Computed values

Task: estimate the r²SCAN result for La₃Ni₂B₂N₃ in I4/mmm.
Answer: constant-volume heat capacity at 50 K 40 J/(mol K), constant-volume heat capacity at 100 K 105 J/(mol K), constant-volume heat capacity at 200 K 176 J/(mol K), constant-volume heat capacity at 298 K 206 J/(mol K), constant-volume heat capacity at 600 K 235 J/(mol K) and constant-volume heat capacity at 1000 K 244 J/(mol K)

Q: What does r²SCAN give for LaPtAu₂ in C2/c?
A: The distance to the convex hull is 22 meV/atom, the energy of cohesion is 4.97 eV atom⁻¹, the density of states at the Fermi energy is 0.33 per eV per atom, the γ_bare is 3.12 mJ/(mol K²), the calculated density is 13.95 g/cm3 and the DFT+SOC formation energy is -0.837 eV atom⁻¹.

Task: estimate the r²SCAN result for YZr₃N₄ in Pm-3m.
Answer: minimum optical phonon frequency ω_min at the Γ point (imaginary modes negative) 190.2 1/cm, average linear thermal expansion coefficient at 300 K 6.938 10⁻⁶/K, macroscopic Grüneisen parameter at 300 K 1.863, isobaric heat capacity C_p at T = 300 K 163.68 J/(mol K) and S_298.15 155.84 J/(mol K)

Q: What does r²SCAN give for LaCeRu2Sn2 in Cm?
A: The distance to the convex hull is 0.0 meV/atom, the energy of cohesion is 5.17 eV atom⁻¹, the density of states at the Fermi energy is 0.47 per eV per atom, the γ_bare is 6.66 mJ/(mol K²), the calculated density is 8.43 g/cm3 and the DFT+SOC formation energy is -0.669 eV atom⁻¹.

Q: What does r²SCAN+rVV10 give for SbPoCl in P6₃mc?
A: The phonon entropy S_ph(50 K) is 30.3 J/(mol K), the phonon entropy S_ph(100 K) is 67.5 J/(mol K), the phonon entropy S_ph(200 K) is 114.6 J/(mol K), the phonon entropy S_ph(298 K) is 143.7 J/(mol K), the phonon entropy S_ph(600 K) is 195.3 J/(mol K) and the phonon entropy S_ph(1000 K) is 233.4 J/(mol K).

Task: estimate the PBEsol+DMFT result for Co₂AuCu in P4/mmm.
Answer: coefficient of the T-linear term in the electronic heat capacity 163.52 mJ/(mol K²)

Task: estimate the r²SCAN result for Er₄YAl₁₅ in R-3m.
Answer: constant-volume heat capacity at 50 K 82 J/(mol K), constant-volume heat capacity at 100 K 250 J/(mol K), constant-volume heat capacity at 200 K 406 J/(mol K), constant-volume heat capacity at 298 K 454 J/(mol K), constant-volume heat capacity at 600 K 488 J/(mol K) and constant-volume heat capacity at 1000 K 494 J/(mol K)

Task: estimate the r²SCAN result for EuPdP in P63/mmc.
Answer: phonon entropy S_ph(50 K) 15.3 J/(mol K), phonon entropy S_ph(100 K) 43.8 J/(mol K), phonon entropy S_ph(200 K) 85.2 J/(mol K), phonon entropy S_ph(298 K) 112.5 J/(mol K), phonon entropy S_ph(600 K) 163.2 J/(mol K) and phonon entropy S_ph(1000 K) 201.3 J/(mol K)

Task: estimate the r²SCAN result for Sr2Ca3Si7 in P-62m.
Answer: distance to the convex hull 0.0 meV/atom, energy of cohesion 4.07 eV atom⁻¹, density of states at the Fermi energy 0.24 per eV per atom, γ_bare 6.7 mJ/(mol K²) and calculated density 2.91 g/cm3

Task: estimate the r²SCAN result for Ti₃Nb₂Ge₄ in Pnma.
Answer: distance to the convex hull 0.0 meV/atom, energy of cohesion 5.38 eV atom⁻¹, density of states at the Fermi energy 0.28 per eV per atom, γ_bare 5.94 mJ/(mol K²) and calculated density 7.14 g/cm3

Q: What does r²SCAN give for La₂HfRh₃As₄ in P-4m2?
A: The distance to the convex hull is 121 meV/atom, the energy of cohesion is 5.30 eV atom⁻¹, the density of states at the Fermi energy is 0.28 per eV per atom, the γ_bare is 6.7 mJ/(mol K²), the calculated density is 8.99 g/cm3 and the DFT+SOC formation energy is -1.100 eV atom⁻¹.

Task: estimate the PET-OMAD-S (machine-learned potential) result for antifluorite K₂Se.
Answer: average linear thermal expansion coefficient at 300 K 29.89 10⁻⁶/K, macroscopic Grüneisen parameter at 300 K 1.373, isobaric heat capacity C_p at T = 300 K 76.05 J/(mol K) and S_298.15 135.72 J/(mol K)

Q: What does PBEsol+DMFT give for LaRuN₂ in P3₁21?
A: The coefficient of the T-linear term in the electronic heat capacity is 9.812 mJ/(mol K²).

Task: estimate the PBEsol+DMFT result for TiSb₃P in Pm (+1% uniaxial strain along [010]).
Answer: coefficient of the T-linear term in the electronic heat capacity 9.570 mJ/(mol K²)

Q: What does PBEsol+DMFT give for Co₂AgAl in P4/mmm?
A: The coefficient of the T-linear term in the electronic heat capacity is 49.60 mJ/(mol K²).

Q: What does PBEsol+DMFT give for BaTiP₂ in R-3m (on the lattice of BaHfP2)?
A: The coefficient of the T-linear term in the electronic heat capacity is 2.088 mJ/(mol K²).